Crystal, Space group, Case, Functional, Remark, Highest Γ-point phonon frequency [cm^-1]
Ca2SnO4, Cmce, -, r2SCAN meta-GGA, has imaginary modes; without LO-TO splitting, 754
GaFeAg2O4, P-3m1, -, r²SCAN+U, without LO-TO splitting, 686
AlNi2Y2, Immm, keeping the Er2Ni2Al lattice, DFT (PBEsol), without LO-TO splitting, 320
Hg7S2Se2Te3, R3m, -, PET-OMat-S+D3(BJ) (machine-learned potential), without LO-TO splitting, 239
VTaO5, P4/n, -, r2SCAN meta-GGA, without LO-TO splitting, 992
AlLuSi2O7, C2, -, r2SCAN meta-GGA, without LO-TO splitting, 1023
InRhPtMg, F-43m, -, DFT (PBEsol), without LO-TO splitting, 277
Pd2PtMg, P4/mmm, (001) plane strained biaxially by -1%, optPBE-vdW, without LO-TO splitting, 254
W2MoS6, P-6m2, -, r²SCAN+rVV10, without LO-TO splitting, 473
ordered YLiSe0.75S0.25Te, Pm, -, DFT (PBEsol), without LO-TO splitting, 331
full-Heusler SnPd2Lu, -, -, r2SCAN meta-GGA, without LO-TO splitting, 135
Al3Ag, Pmmm, keeping the NiAl3 lattice, DFT (PBEsol), without LO-TO splitting, 416